r2SCAN run on monoclinic ScHf2TiN5 in Cm finished: theoretical electronic band gap = 1.38 eV
PBEsol run on KNa2Sb in Fm-3m, at 1.5 GPa finished: theoretical electronic band gap = 1.04 eV [lab value: KNa2Sb (cubic, Fm-3m): band gap = 1.0 eV (p-type photocathode)]
PBE run on tetragonal Ir2RhSi in I4/mcm finished: theoretical electronic band gap = 0.00 eV
r2SCAN run on rhombohedral Zr2SnB2 in R-3m finished: theoretical electronic band gap = 0.00 eV
r2SCAN run on trigonal CaMg2P2 in P-3m1 finished: theoretical electronic band gap = 1.79 eV
GW (G0W0 from r2SCAN) run on monoclinic Li2HfO3 in C2/c finished: theoretical electronic band gap = 6.86 eV
HSE06 run on trigonal Nb2SeSCl2 in P3m1 finished: theoretical electronic band gap = 1.05 eV
RPBE run on osbornite (TiN), uniaxial strain ∥ [111]: +2.4% finished: theoretical electronic band gap = 0.00 eV [lab value: unstrained TiN (rock-salt (B1), Fm-3m): band gap = 0 eV (a metal, no gap)]
HSE06@PBE run on InGaAlP3 in P3m1, +2.4% uniaxial strain along [0001], other dimensions held finished: theoretical electronic band gap = 1.82 eV
HSE06@PBE run on cristobalite-type BPO4 in I-4, under biaxial strain of +1% in the (110) plane finished: theoretical electronic band gap = 9.47 eV
HSE06 run on Dion–Jacobson CsNdTa2O7 in P4/mmm (remark: 4f levels left out) finished: theoretical electronic band gap = 3.80 eV [lab value: CsNdTa2O7 (phase not stated): band gap = 4.4 eV (powder)]
HSE06 run on CsSeCN in P4mm finished: theoretical electronic band gap = 4.20 eV